Simulation summary

Calculations on IrLi2Pd [R-3m, no. 166] with a learned potential, harmonic, on a structure that the potential relaxed and DFT didn't yield an ω_upper/ω_lower of the lowest phonon gap (MLIP, 1 if none) of 1, a zero-point energy from a machine-learned potential of 46.6 meV/atom and a harmonic lattice entropy at 298 K from ML force field phonons of 106.4 J/(mol K).
With a learned potential, harmonic, on a structure that the potential relaxed and DFT didn't, we obtain for CsS2Sb [C2/c, no. 15] an ω_upper/ω_lower of the lowest phonon gap (MLIP, 1 if none) of 1.2, a zero-point energy from a machine-learned potential of 27.6 meV/atom and a harmonic lattice entropy at 298 K from ML force field phonons of 167.2 J/(mol K).
With a learned potential, harmonic, on a structure that the potential relaxed and DFT didn't, we obtain for AgI5Li4 [I-4, no. 82] an ω_upper/ω_lower of the lowest phonon gap (MLIP, 1 if none) of 1.14, a zero-point energy from a machine-learned potential of 28.6 meV/atom and a harmonic lattice entropy at 298 K from ML force field phonons of 429 J/(mol K).
Calculations on hematite (Fe2O3) with PET-OMat, harmonic (on a structure that the potential relaxed and DFT didn't) yield an ω_upper/ω_lower of the lowest phonon gap (MLIP, 1 if none) of 1, a zero-point energy from a machine-learned potential of 64.1 meV/atom, a harmonic lattice entropy at 298 K from ML force field phonons of 89.5 J/(mol K) and a harmonic heat capacity at 298 K by a learned potential of 98.0 J/(mol K). In the lab, it shows a standard entropy of 87.4 J/(mol K) (α, 298 K) and a heat capacity of 105 J/(mol K) (298 K).
With PET-OMAD, harmonic (on a structure that the potential relaxed and DFT didn't), we obtain for Br2ClI [Pmma, no. 51] an ω_upper/ω_lower of the lowest phonon gap (MLIP, 1 if none) of 1.34, a zero-point energy from a machine-learned potential of 19.8 meV/atom, a harmonic lattice entropy at 298 K from ML force field phonons of 197.6 J/(mol K) and a harmonic heat capacity at 298 K by a learned potential of 96.8 J/(mol K).
With PET-OMat, harmonic (on a structure that the potential relaxed and DFT didn't), we obtain for H3HfTa [P4/nmm, no. 129] (element: H) an ω_upper/ω_lower of the lowest phonon gap (MLIP, 1 if none) of 5.3, a zero-point energy from a machine-learned potential of 146.1 meV/atom, a harmonic lattice entropy at 298 K from ML force field phonons of 79.0 J/(mol K), a harmonic heat capacity at 298 K by a learned potential of 55.5 J/(mol K), an average vibrational frequency of H from a machine-learning potential of 1221 cm^-1 and a one-dimensional root-mean-square displacement of hydrogen at 298 K (MLIP) of 0.130 Å.
With PET-MAD, harmonic, on a structure that the potential relaxed and DFT didn't, we obtain for Cu4Sn2Sr [I4/mcm, no. 140] (element: Sn) an ω_upper/ω_lower of the lowest phonon gap (MLIP, 1 if none) of 1, a zero-point energy from a machine-learned potential of 23.4 meV/atom, a harmonic lattice entropy at 298 K from ML force field phonons of 279.3 J/(mol K), an average vibrational frequency of Sn from a machine-learning potential of 122 cm^-1, a force constant averaged over Sn atoms (ML potential) of 121 N/m and a one-dimensional root-mean-square displacement of tin at 0 K (MLIP) of 0.0382 Å.
With PET-OMAD, harmonic, on a structure that the potential relaxed and DFT didn't, we obtain for B2Ba2HRu2 [P-4m2, no. 115] an ω_upper/ω_lower of the lowest phonon gap (MLIP, 1 if none) of 1.56, a zero-point energy from a machine-learned potential of 58.8 meV/atom and a harmonic lattice entropy at 298 K from ML force field phonons of 196.7 J/(mol K).